Calculated properties

HSE06+SOC run on Zn₂MoO₇Te [P2₁, no. 4], mobile electrons finished: thermopower at 900 K for a doping level of 1e+18 cm⁻³ = -788 μV/K, thermopower at 900 K for a doping level of 1e+19 cm⁻³ = -590 μV/K, thermopower at 900 K for a doping level of 1e+20 cm⁻³ = -392 μV/K, thermopower at 900 K for a doping level of 1e+21 cm⁻³ = -199 μV/K
r²SCAN run on YScFe2Si2 [P4/nmm] finished: formation energy = -0.57 eV per atom
r²SCAN run on Sn₃Ge₅ [Pmn2₁, no. 31] finished: formation energy = 0.05 eV per atom
r²SCAN run on Y2Au4InGa3 [P-4m2] finished: ε_2 at 3 eV excluding the intraband (Drude) term = 12, ε_2 at 5 eV excluding the intraband (Drude) term = 6.8
r2SCAN+rVV10 shifted to the HSE06 gap run on Si₂C₂H₃Cl₅ [P1̄, no. 2] finished: refractive index at 589 nm in a direction 26° from the b axis = 1.69, index of refraction at 589 nm along a principal axis tilted 37° from a = 1.73, refractive index n for 589 nm light polarised at 48° to the c axis = 1.77
HISS run on MoVC2, (10-10) film, about 10 Å thick, with B for the outermost C finished: density of states N(E) averaged over approximately E_F ± 0.2 eV = 0.355 states/eV per atom
r²SCAN run on Al₂Ba₃ [Cmmm, no. 65] finished: magnetic polarization J = 0.012 T
r2SCAN+D3(BJ) run on PbZr₂GeS₆Se₂ [Cm, no. 8], at a pressure of 3 GPa finished: V/N = 21.6 Å3/atom
r²SCAN run on FeMn₃La₂Si₄ [P4̄m2, no. 115] finished: La 5d projected DOS at the Fermi level (states/eV per La atom) = 0.22, La 4f projected DOS at the Fermi level (states/eV per La atom) = 0.047, Mn 3d projected DOS at the Fermi level (states/eV per Mn atom) = 0.30, Fe 3d projected DOS at the Fermi level (states/eV per Fe atom) = 0.64, Si 3p projected DOS at the Fermi level (states/eV per Si atom) = 0.10
r²SCAN run on InAg₂BS₄ [I4̄, no. 82] finished: highest linear electro-optical (Pockels) coefficient = 4.81 pm/V, (n³r)_max = 85.6 pm/V, max. EO figure of merit n³r/ε_r (ε_r parallel to the field) = 8.60 pm/V
r²SCAN run on VNbLi₂S₄ [P6̄m2, no. 187] finished: elastic stiffness coefficient c33 = 142.4 GPa, elastic stiffness coefficient c44 = 50.67 GPa, Voigt-Reuss-Hill Poisson ratio ν_VRH = 0.208, longitudinal wave velocity of the polycrystalline aggregate = 6.569 km s⁻¹, transverse wave speed c_T in a polycrystalline solid = 3.987 km s⁻¹, Θ_D (elastic) = 528.6 K
r²SCAN run on rutile magnesium fluoride finished: combined compliance S11 + S12 (0 K) = 5.25 1/TPa, elastic compliance S13 at 0 K = -1.63 1/TPa, elastic compliance S33 at 0 K = 5.96 1/TPa
r²SCAN run on SrCaGa [I4mm] finished: electron occupation of the 4s subshell per gallium atom = 1.7, gallium 4s band centre (filled states only, Fermi level at zero) = -5.75 eV, electron occupation of the 4p subshell per gallium atom = 3.0, gallium 4p band centre (filled states only, Fermi level at zero) = -1.25 eV
LAK run on GaOsNbSr [F4̄3m, no. 216] finished: formation energy = 0.20 eV per atom
r²SCAN run on In₂ZnRh₂ [P4/mbm, no. 127] finished: d_NN(Rh–Zn) = 2.50 angstrom, d_NN(Rh–In) = 2.68 angstrom
r2SCAN with HSE06 band edges run on Zn₇CdSe₈ [F4̄3m, no. 216], Se-on-Zn antisite defect, Wyckoff site 24g, x = 0.0, y = 0.25, z = 0.25 (remark: further charges may be stable) finished: number of unpaired spins in charge state +2 = 0.00, number of unpaired spins in charge state +1 = 1, number of unpaired spins in charge state 0 = 0.00, number of unpaired spins in charge state -2 = 0.00
r²SCAN run on Pd₉NbMg₂ [P4/mmm, no. 123] finished: ε_2 at 3 eV excluding the intraband (Drude) term = 16, ε_2 at 5 eV excluding the intraband (Drude) term = 5.6
r²SCAN run on WMn₂Si [P4/mmm, no. 123] finished: reflectance at 450 nm = 62 %, reflectance at 550 nm = 59 %, reflectance at 633 nm = 58 %, reflectance at 650 nm = 57 %
r2SCAN on a learned potential's paths run on α-beryllium oxide, Be interstitial migration, ion charge: 2, path: the easiest finished: diffusion barrier = 0.35 eV
SCAN+rVV10 run on Ca₄Li₂PNSe₂ [I4/mmm, no. 139] finished: electron effective mass m* = 0.31 m0
r²SCAN run on Sc4IrAl12 [Im-3m] finished: formation energy = -0.55 eV per atom
r²SCAN run on YLaGe₃ [Cmcm, no. 63] finished: D_calc = 6.27 g cm⁻³
r²SCAN run on Ir₇Nb₅ [Pmm2, no. 25], neutral Nb vacancy defect (site 1 of 3), 24-atom supercell finished: density of states N(E) averaged over approximately E_F ± 0.4 eV = 0.733 states/eV per atom
r2SCAN+U run on V₃Mg₂Cu₂KO₁₂ [C2/c, no. 15] finished: energy above the convex hull = 13 meV atom⁻¹, D_calc = 3.78 g cm⁻³
r²SCAN run on Ag2Au4Zn5 [P2/m] finished: electric field gradient (EFG) V_zz at silver nuclei = -2.64 ×10²¹ V/m²
GLLB-SC run on WO₃ (tungsten(VI) oxide) [Pm3̄m, no. 221], [001]–[110] shear strain: +6.75% finished: theoretical E_gap = 2.11 eV; vs expt.: unstrained WO3 (P21/c): band gap 2.6 eV (bulk)
the Bethe-Salpeter equation for an X-ray absorption spectrum (on r2SCAN's bands) run on cubic perovskite rubidium magnesium fluoride [Pm3̄m, no. 221] finished: F K-edge XANES first-peak cross section (BSE) = 2.01 Mb
r²SCAN run on In₂CoZr₆ [P6̄2m, no. 189] finished: m(Co) = 0.10 μ_B
HSE06+SOC run on Ga₂Ca₅As₆ [Pbam, no. 55] finished: intrinsic σ/τ at 600 K = 0.012 ×10¹⁸ per Ω m s, intrinsic σ/τ at 900 K = 0.19 ×10¹⁸ per Ω m s
r2SCAN+rVV10 run on Ge₂Te₂Se [Cmc2₁, no. 36] finished: DOS at E_F with SOC = 0.45 per eV per atom
r²SCAN run on L12 Ni₃Ge finished: compression modulus = 217 GPa
r2SCAN+U run on Mg2VWO6 [P21/c] finished: ⟨μ_spin(V)⟩ including induced moments = 2 μ_B, ⟨μ_spin(W)⟩ including induced moments = 1 μ_B